| formula | symmetry | functional | lowest optical phonon at the zone centre (negative if imaginary) [cm⁻¹] |
|---|---|---|---|
| calcium tin copper arsenide (Ca$_{3}$Sn$_{2}$Cu$_{2}$As$_{4}$) | P-3m1 | DFT (PBEsol) | 33.78 |
| tin indium oxide (Sn$_{3}$InO) | Pm-3m | DFT-LDA | -147.1 |